DFT-r2SCAN gives YZrFe4Si4 (space group P4/mmm) a ⟨V_Bader⟩(Y) of 14.1 Å^3, a ⟨V_Bader⟩(Zr) of 14.3 Å^3, a ⟨V_Bader⟩(Fe) of 12.8 Å^3 and a ⟨V_Bader⟩(Si) of 17.4 Å^3.
DFT-r2SCAN predicts that Ti₅NbZn₆ (space group Immm) has a ⟨V_Bader⟩(Ti) of 12.0 Å^3, a ⟨V_Bader⟩(Nb) of 17.6 Å^3 and a ⟨V_Bader⟩(Zn) of 17.9 Å^3.